Computed values

[r²SCAN] Ru7SSi8 (P1), far configuration: pair interaction energy (negative = attractive) = -0.556 eV
[HSE] Ge14Sb2Se19 (R3), far configuration (remark: doubtful: it includes the strain energy of another functional's geometry): pair interaction energy (negative = attractive) = -0.288 eV
[HSE] Cu4Zn2Sn2CSe7 (Cm), middle pair (remark: doubtful: it includes the strain energy of another functional's geometry): pair interaction energy (negative = attractive) = 0.061 eV
[r²SCAN] TiCo7Al8 (Fd-3m), far pair (remark: doubtful: the reference from which the result counts may be unsound): pair interaction energy (negative = attractive) = 0.861 eV